Computed values

Within DFT (r2SCAN), tetragonal ordered Zr₀.₅Ti₁.₅Cu (P4mm) is found to have a mean Zr Bader volume of 19.2 Å3 and a mean Cu Bader volume of 18.6 Å3.
orthorhombic Sr₈Rh₃Ag₂ (Cmmm) was studied in DFT (r2SCAN), where its mean Sr Bader volume equals 23.8 Å3, its mean Rh Bader volume equals 42.5 Å3 and its mean Ag Bader volume equals 51.9 Å3.